Computed values

Crystal  Symmetry  Functional  Result
Yb4Sb2O  I4/mmm, tetragonal  r²SCAN+rVV10  cell volume 338.5 Å³; number of formula units Z 2
bcc In  -  vdW-DF-cx  cell volume 52.39 Å³; number of atoms in the cell 2
B1 ScN  -  rSCAN  cell volume 91.35 Å³; number of atoms in the cell 8
HfTaN2  P-6m2  GGA-PBEsol  cell volume 43.44 Å³; number of formula units Z 1